Calculated properties

compound; symmetry; theory; remark; result
Al2Ga2BSb5; #160; DFT-PBEsol; -; "unit cell volume (hexagonal axes) 799.2 Å³; number of formula units Z 3; volume per atom 26.64 Å³"
GaNi2SiGe2; #1; DFT-r2SCAN; -; "unit cell volume 167.7 Å³; number of atoms in the cell 12; volume per atom 13.97 Å³"
wurtzite silicon carbide; -; DFT (LDA); -; "unit cell volume (4 atoms) 40.58 Å³; volume per atom 10.14 Å³"
ScSbS3; #160; r2SCAN+rVV10; -; unit cell volume (hexagonal axes, Z = 3) 340.2 Å³
pilsenite (Bi4Te3); #166; optB86b-vdW; -; "unit cell volume (hexagonal axes, 21 atoms) 726.0 Å³; volume per atom 34.57 Å³"
ReMoTa2; #225; DFT-PBEsol; -; unit cell volume (Z = 4) 258.0 Å³
stishovite (SiO2); P42/mnm; DFT-PBEsol; -; "unit cell volume (6 atoms) 47.19 Å³; volume per atom 7.864 Å³"
TaMn2; P63/mmc; AM05; -; unit cell volume (12 atoms) 151.6 Å³
InPd2Mg; #225; DFT-r2SCAN; -; "unit cell volume 265.4 Å³; number of formula units Z 4; volume per atom 16.59 Å³"
Cs15O4Te3; #194; r2SCAN+rVV10; -; "unit cell volume 2053 Å³; number of atoms in the cell 44"
TaNbCo6; P4/mmm; DFT-PBEsol; -; "unit cell volume 92.16 Å³; number of formula units Z 1"
UCuCsTe4; #11; r2SCAN+rVV10; -; unit cell volume (Z = 2) 466.5 Å³
NaGaGeO4; I-4; MS1; -; unit cell volume (14 atoms) 200.9 Å³
AlInCu2S2Se2; #1; PET-MAD-S 1.6 (machine-learned potential); -; "unit cell volume 170.6 Å³; number of formula units Z 1"
Cu2Ti; #227; SOGGA11; -; "unit cell volume 357.4 Å³; number of formula units Z 8; volume per atom 14.89 Å³"
CsCl-type lead selenide; -; DFT (LDA); -; unit cell volume (2 atoms) 49.17 Å³
CH2P4; #1; rev-vdW-DF2; -; "unit cell volume 128.4 Å³; number of formula units Z 1"
InBaI3; #62; DFT-r2SCAN; -; unit cell volume (Z = 4) 893.8 Å³
TiCr2Na2O6; #8; r2SCAN+U; -; "unit cell volume 248.2 Å³; number of atoms in the cell 22; volume per atom 11.28 Å³"
AuPtB2; #22; MACE-MPA-0 (machine-learned potential); -; "unit cell volume (16 atoms) 226.2 Å³; volume per atom 14.14 Å³"
Ti4N3; #65; rMS-RPBEl; -; unit cell volume (Z = 2) 152.2 Å³
Ni3Sn4; C2/m; PET-OMat-S (machine-learned potential); -; "unit cell volume 254.9 Å³; number of formula units Z 2"
InPd; #191; DFT-r2SCAN; -; "unit cell volume 121.9 Å³; number of atoms in the cell 6; volume per atom 20.31 Å³"
ThTlF5; #2; DFT-r2SCAN; -; unit cell volume (Z = 2) 237.6 Å³
In6Hg3P7Se2; #44; r2SCAN+rVV10; -; unit cell volume (36 atoms) 937.8 Å³
NaCl-type indium phosphide; -; DFT-r2SCAN; -; "unit cell volume 166.1 Å³; number of atoms in the cell 8"
Ta6VCr2Co3; Immm; DFT-r2SCAN; doubtful; "unit cell volume 350.9 Å³; number of formula units Z 2"
Ba6Tc2N6O; R-3; DFT-r2SCAN; -; "unit cell volume (hexagonal axes) 993.4 Å³; number of atoms in the cell 45"
silver dimolybdate (Ag2Mo2O7); #2; revPBE; it relaxed far from the starting structure; unit cell volume (22 atoms) 629.0 Å³
Bi2AlTi4; #140; DFT-r2SCAN; -; "unit cell volume 571.2 Å³; number of formula units Z 4"
Co5Si; #65; BEEF-vdW; -; unit cell volume (Z = 2) 130.6 Å³
Ag4In; P-6m2; DFT-PBEsol; -; "unit cell volume 179.1 Å³; number of formula units Z 2; volume per atom 17.91 Å³"